Simulation summary

PBE+U gives Tb₅Gd₃Ni₂Ag₂ [F4̄3m] a volume of the unit cell (Z = 8) of 2433 Å³. r2SCAN predicts that Mo12SnPb3 [Fm-3] has a volume of the unit cell (Z = 4) of 1088 Å³.